DFT results

When cubic Na1 O6 Re2 (Fm-3m) is calculated with r²SCAN, the r2SCAN-calculated λ × mean-squared phonon energy is 759 meV² and the Allen–Dynes logarithmic average frequency is 43.7 meV.